Computed values

Ti8Se3 [C2/m] was studied in r²SCAN, where its energy above hull equals 0.0 meV/atom, its cohesive energy equals 4.86 eV/atom, its states at Fermi level equals 0.65 per eV per atom, its unenhanced Sommerfeld coefficient equals 16.8 mJ/(mol K²) and its density equals 5.64 g/cm³. Within PBEsol+DMFT, FeWP2 [P63/mmc] is found to have an electronic heat capacity coefficient γ of 7.360 mJ/(mol K²).